Simulation summary

[PBEsol] silicon dioxide (SiO2) in P1, triclinic: cell volume V = 207.1 Å³, number of formula units Z = 4
[PBE] KS2Ti in R-3m, rhombohedral: cell volume V (hexagonal axes) = 253.9 Å³, number of atoms in the cell = 12
[vdW-DF-cx] aluminium niobate (AlNbO4) in P21212, orthorhombic: cell volume V = 123.0 Å³, number of atoms in the cell = 12
[rVV10] Se4SnZr in P2/m, monoclinic: cell volume V (6 atoms) = 162.7 Å³
[PBE+U] GdPd2Rh3 in P6322, hexagonal: cell volume V (Z = 2) = 196.6 Å³
[HSE06] La2CuTiO6 in C2/c: cell volume V (Z = 4) = 485.6 Å³, volume per atom = 12.14 Å³
[PBEsol] Ti5W3 in Cmmm: cell volume V (Z = 2) = 251.2 Å³, volume per atom = 15.70 Å³
[PBE] cubic chromium mononitride (remark: not the ground state; doubtful): cell volume V = 71.26 Å³, number of atoms in the cell = 8
[r²SCAN] AlN5Ni2Zr2 in Pm, monoclinic: cell volume V = 1052 Å³, number of atoms in the cell = 80, volume per atom = 13.15 Å³
[r²SCAN] Bi3Ca13I9Se4 in R3, rhombohedral: cell volume V (hexagonal axes) = 3024 Å³, number of formula units Z = 3
[r²SCAN] La3Rh2 in R-3, rhombohedral: cell volume V (hexagonal axes) = 1191 Å³, number of formula units Z = 9
[MACE-MPA-0 (machine-learned potential)] tetragonal RuTa: cell volume V = 32.06 Å³, number of atoms in the cell = 2, volume per atom = 16.03 Å³
[PBEsol] Cu4O4Sc2SeTe3Y2 in I4mm, tetragonal: cell volume V (32 atoms) = 536.3 Å³
[r²SCAN] Mg6O8Si in Fm-3m, cubic: cell volume V = 573.0 Å³, number of atoms in the cell = 60
[PBE] β-V2N in P-31m: cell volume V (Z = 3) = 94.32 Å³
[MACE-MPA-0 (machine-learned potential)] GeN in Pnnm, orthorhombic: cell volume V = 124.3 Å³, number of formula units Z = 4
[r2SCAN+D3(BJ)] Ga3P2Sb in P3m1: cell volume V = 135.6 Å³, number of formula units Z = 1
[PBEsol] lutetium tantalate (LuTaO4) in P-4m2, tetragonal: cell volume V = 66.07 Å³, number of formula units Z = 1, volume per atom = 11.01 Å³
[r²SCAN] Nb7Fe6 in R-3m: cell volume V (hexagonal axes) = 585.0 Å³, number of formula units Z = 3
[HSE06] Ni2O7Y2 in Fd-3m, cubic: cell volume V = 930.5 Å³, number of atoms in the cell = 88
[MACE-MPA-0 (machine-learned potential)] ZnSc2SnO6 in R3: cell volume V (hexagonal axes) = 360.4 Å³, number of atoms in the cell = 30
[r2SCANh] Ca7O48Pd8ScTe8 in P1, triclinic: cell volume V (72 atoms) = 909.4 Å³
[r²SCAN] HgLu3N in Pm-3m, cubic: cell volume V = 99.75 Å³, number of formula units Z = 1
[r²SCAN] CsLi2RhCl6 in R-3: cell volume V (hexagonal axes, Z = 3) = 826.1 Å³